[DFT (PBEsol)] CdHgTe4Zn2 (space group Amm2, No. 38): unit-cell volume (16 atoms) = 495.5 Å³
[DFT (r2SCAN)] Cu2Ho2O5 (space group Pna21, No. 33): unit-cell volume = 463.7 Å³, number of atoms in the cell = 36
[DFT (PBE)] CdIn2O6Zn2 (space group R3m, No. 160): unit-cell volume (hexagonal axes) = 461.4 Å³, number of formula units Z = 3
[DFT (r2SCAN)] C4HfN2Zr5 (space group C2/m, No. 12): unit-cell volume = 303.9 Å³, number of formula units Z = 2
[DFT (r2SCAN)] Au2K3Pt4 (space group Imma, No. 74): unit-cell volume (36 atoms) = 730.8 Å³
[DFT (r2SCAN)] Co11Sc4Ta2W2 (space group R-3m, No. 166): unit-cell volume (hexagonal axes, Z = 3) = 783.8 Å³
[MACE-MPA-0 (machine-learned potential)] GeTiZr (space group Ima2, No. 46): unit-cell volume (Z = 4) = 218.6 Å³
[EAM (force field)] Ag4Au (space group Immm, No. 71): unit-cell volume (10 atoms) = 169.2 Å³, volume per atom = 16.92 Å³
[r²SCAN0] rock-salt MgO: unit-cell volume = 72.72 Å³, number of formula units Z = 4
[DFT (r2SCAN)] CaPd2Zn2 (space group I4/mmm, No. 139): unit-cell volume = 186.5 Å³, number of formula units Z = 2
[WC] NNbTa (space group P4/nmm, No. 129): unit-cell volume (6 atoms) = 77.55 Å³, volume per atom = 12.92 Å³
[r²SCAN+rVV10] Rh5Pt (space group P4/mmm): unit-cell volume = 83.03 Å³, number of atoms in the cell = 6
[DFT (PBE)] Al2TeO6 (space group P42/mnm): unit-cell volume = 179.2 Å³, number of atoms in the cell = 18
[DFT (PBEsol)] rutile HfO2 (space group P42/mnm): unit-cell volume (6 atoms) = 74.02 Å³
[DFT (r2SCAN)] CoRh2 (space group P-3m1): unit-cell volume (6 atoms) = 77.82 Å³
[DFT (PBEsol)] InLiO2 (space group I41/amd, No. 141): unit-cell volume = 174.4 Å³, number of atoms in the cell = 16
[hybrid DFT (HSE06)] Ca2IrSm (space group Cmcm, No. 63): unit-cell volume = 500.6 Å³, number of formula units Z = 4
[DFT (PBEsol)] YSc2CuAl3Ge2 (space group Amm2): unit-cell volume = 317.7 Å³, number of formula units Z = 2, volume per atom = 17.65 Å³
[PET-MAD-S 1.6 (machine-learned potential)] S6Y5 (space group C2/m, No. 12): unit-cell volume (Z = 2) = 503.5 Å³, volume per atom = 22.89 Å³
[r²SCAN+rVV10] Cl5EuRb2 (space group Pnma, No. 62): unit-cell volume = 918.7 Å³, number of atoms in the cell = 32, volume per atom = 28.71 Å³
[CHGNet 0.3.0+D3(BJ) (machine-learned potential)] O6SnSr2Zr (space group P4/mmm, No. 123): unit-cell volume = 141.1 Å³, number of atoms in the cell = 10, volume per atom = 14.11 Å³
[rigid-ion Morse (force field)] BaZnO2 (space group P3121): unit-cell volume = 204.9 Å³, number of formula units Z = 3
[r²SCAN+rVV10] In2Nb2S6Ta (space group R32, No. 155): unit-cell volume (hexagonal axes) = 711.8 Å³, number of formula units Z = 3, volume per atom = 21.57 Å³
[r²SCAN+rVV10] t-O2Zr: unit-cell volume (6 atoms) = 67.20 Å³, volume per atom = 11.20 Å³
[DFT (r2SCAN)] ScSe3Y (space group Pnma, No. 62): unit-cell volume (Z = 4) = 486.2 Å³
[DFT (PBEsol)] Al6MoRu2 (space group Fmmm, No. 69): unit-cell volume = 511.9 Å³, number of formula units Z = 4
[PET-OMAD-S (machine-learned potential)] In3Ga2AsSb4 (space group R3m): unit-cell volume (hexagonal axes) = 925.6 Å³, number of formula units Z = 3
[DFT (r2SCAN)] Mo3S3Br (space group R-3): unit-cell volume (hexagonal axes, Z = 6) = 835.4 Å³
[r²SCAN+D4] Hg3O4S (space group C2/m, No. 12): unit-cell volume = 595.8 Å³, number of formula units Z = 4
[r²SCAN+rVV10] SbScY (space group P4/nmm, No. 129): unit-cell volume (6 atoms) = 152.6 Å³
[DFT (r2SCAN)] N3Nb3PTa (space group Cm, No. 8): unit-cell volume = 193.7 Å³, number of formula units Z = 2
[DFT (r2SCAN)] Cs2Cd2O3 (space group P21/m): unit-cell volume (14 atoms) = 308.6 Å³